Formula & Space group & Theory & Result \\
\hline
Ti4MoN4 & I4/m & DFT (r2SCAN) & phonon-limited resistivity along the most conductive direction at 300 K 25.05 μΩ cm \\
chromium diboride & R-3m & DFT-PBEsol & phonon-limited resistivity along the most conductive direction at 300 K 7.33 μΩ cm; ratio of the largest to the smallest principal resistivity 2.03; phonon-limited electrical resistivity at 77 K from the Ziman formula 0.47 μΩ cm; phonon-limited temperature coefficient of resistivity α (300 K) 0.473 % per K; τ_Drude(300 K) 20.4 fs; unscreened plasma energy ħω_p calculated with the PBEsol functional 4.65 eV \\